Simulation summary

According to PBEsol+DMFT, hexagonal Ni5Pd in P-62m, hexagonal has a linear specific heat coefficient γ of 166.50 mJ/(mol K²).
According to PBEsol+DMFT, cubic NiCu7 in Fm-3m, cubic has a linear specific heat coefficient γ of 7.160 mJ/(mol K²).
At the PBEsol+DMFT level, monoclinic Fe2TeSeS2 in Pm, monoclinic shows a linear specific heat coefficient γ of 1.848 mJ/(mol K²).
According to PBEsol+DMFT, tetragonal Pb2WMoHf4 in P4/mmm, tetragonal has a linear specific heat coefficient γ of 10.096 mJ/(mol K²).
At the PBEsol+DMFT level, orthorhombic ZnNiRuSc in Pmmm, orthorhombic shows a linear specific heat coefficient γ of 5.024 mJ/(mol K²).
According to PBEsol+DMFT, a film, in (100) orientation, of CoIr3 (about 8 Å thick) has a linear specific heat coefficient γ of 32.172 mJ/(mol K²).
At the PBEsol+DMFT level, tetragonal Rh2Ir3 in I4/mmm, tetragonal shows a linear specific heat coefficient γ of 14.230 mJ/(mol K²).
According to PBEsol+DMFT, hexagonal Ni13Pd3 in P-6m2, hexagonal (at 10 GPa) has a linear specific heat coefficient γ of 328.5 mJ/(mol K²).
At the PBEsol+DMFT level, PdIrGe in P63mc shows a linear specific heat coefficient γ of 2.568 mJ/(mol K²).
At the PBEsol+DMFT level, monoclinic SnMoVTiS8 in P2/m, monoclinic shows a linear specific heat coefficient γ of 39.48 mJ/(mol K²).
According to PBEsol+DMFT, tetragonal Au4Ti in I4/m, tetragonal (-2% biaxial strain in the (001) plane) has a linear specific heat coefficient γ of 8.975 mJ/(mol K²).
According to PBEsol+DMFT, Nb10FeCo in I4/mmm has a linear specific heat coefficient γ of 36.11 mJ/(mol K²).
According to PBEsol+DMFT, CsCl-type AlRu has a linear specific heat coefficient γ of 4.540 mJ/(mol K²).
According to PBEsol+DMFT, monoclinic AlCoPt in C2/m, monoclinic has a linear specific heat coefficient γ of 22.929 mJ/(mol K²).
According to PBEsol+DMFT, orthorhombic RhCo in Amm2, orthorhombic has a linear specific heat coefficient γ of 19.910 mJ/(mol K²).
At the PBEsol+DMFT level, SrRhHgGa2 in P4/mmm shows a linear specific heat coefficient γ of 6.470 mJ/(mol K²).
According to PBEsol+DMFT, a (010)-oriented orthorhombic Ti2ScN2 surface in Immm, orthorhombic (8.2 Å film) has a linear specific heat coefficient γ of 10.560 mJ/(mol K²).
According to PBEsol+DMFT, tetragonal Ni4Pd3Pt in I4/mmm, tetragonal (+1.5% biaxial strain in the (001) plane) has a linear specific heat coefficient γ of 88.88 mJ/(mol K²).
When Pt0.5Ni0.5 (alloy, disordered fcc, Fm-3m) is measured, the Sommerfeld coefficient is 12.81 mJ/(mol K²) (polycrystal, disordered, low-temperature specific heat). According to PBEsol+DMFT, L10 PtNi in P4/mmm, tetragonal has a linear specific heat coefficient γ of 14.148 mJ/(mol K²).
At the PBEsol+DMFT level, cubic NiSeS in P213, cubic shows a linear specific heat coefficient γ of 8.730 mJ/(mol K²).
According to PBEsol+DMFT, a (001) film of Co5Ni2 (about 11 Å thick ({210} on the underlying cubic axes)) has a linear specific heat coefficient γ of 140.49 mJ/(mol K²).
At the PBEsol+DMFT level, hexagonal TaTi2C in P63/mmc, hexagonal shows a linear specific heat coefficient γ of 9.932 mJ/(mol K²).
According to PBEsol+DMFT, tetragonal Ag2RuZr in I4/mmm, tetragonal has a linear specific heat coefficient γ of 3.868 mJ/(mol K²).
At the PBEsol+DMFT level, cubic Ru2TaMg in Fm-3m, cubic shows a linear specific heat coefficient γ of 6.968 mJ/(mol K²).